YBeSi (P6_3/mmc) | r²SCAN | unit cell volume (Z = 2): 105.2 Å³ | volume per atom: 17.53 Å³
Li2Al2Se3Te (C2) | PET-OMAD-S (machine-learned potential) | unit cell volume (16 atoms): 390.5 Å³ | volume per atom: 24.40 Å³
Na2NiBiF7 (Ima2) | PBE+U | unit cell volume: 655.6 Å³ | number of atoms in the cell: 44
delafossite copper(I) gallium oxide (R-3m) | HSE06 | unit cell volume (hexagonal axes, Z = 3): 131.8 Å³
chalcopyrite zinc tin diphosphide | PBEsol | unit cell volume: 356.8 Å³ | number of atoms in the cell: 16 | volume per atom: 22.30 Å³
SiSeS (C2/m) | r²SCAN | unit cell volume: 344.2 Å³ | number of formula units Z: 4
AgFeS2 (silver iron disulfide) (P-4m2) | r²SCAN | unit cell volume (4 atoms): 83.12 Å³
Sn2C3 (R3m) | rev-vdW-DF2 | unit cell volume (hexagonal axes, 30 atoms): 432.1 Å³
Ca2AlF8 (C2/m) | LDA | unit cell volume (Z = 2): 266.0 Å³
KBiTi2O6 (P4/mmm) | PBE | unit cell volume: 121.3 Å³ | number of formula units Z: 1 | volume per atom: 12.13 Å³
NbGaGe (Fdd2) | r²SCAN | unit cell volume: 390.7 Å³ | number of atoms in the cell: 24
Pt8Ge3Si (P-6m2) | PBEsol | unit cell volume: 182.8 Å³ | number of atoms in the cell: 12